Calculated properties

With r²SCAN, we obtain for Sn3YBa4O12 (Im-3m) a shear modulus of 81.8 GPa, a Young's modulus E of 206 GPa, a Poisson ratio (ν) of 0.26, a theoretical density of 6.62 g/cc, a bulk modulus of elasticity of 144 GPa and a universal elastic anisotropy index of 0.08.

Calculations on Ti3Zr3Ge2Si (P-62m) with PET-OMat-S (machine-learned potential) yield a single-crystal elastic constant C44 of 90.82 GPa, a Voigt-Reuss-Hill Poisson ratio ν_VRH of 0.269, a vL (polycrystal) of 5.996 km/s, a transverse sound velocity vt of the polycrystalline aggregate of 3.369 km/s and a θD from the mean sound velocity of 425.4 K.

Calculations on K3NaCr2O8 (C2/c) with r2SCAN+SOC yield a spin-splitting energy ΔE (VB) of 0.00 meV, a spin-splitting parameter α of the valence band of 0.00 eV Å, a spin splitting of the conduction band of 0.00 meV and a CB spin-splitting coefficient α of 0.00 eV Å.

Calculations on C22H30MgN4O12 (P-1) with r2SCAN+rVV10 yield a minimum hydrogen–oxygen bond distance d_min of 0.98 Å, a minimum nitrogen–hydrogen bond distance d_min of 1.02 Å, a minimum hydrogen–carbon bond distance d_min of 1.08 Å, a minimum carbon–oxygen bond distance d_min of 1.23 Å, a nearest-neighbour spacing d(C–C) of 1.39 Å and a minimum magnesium–oxygen bond distance d_min of 2.05 Å.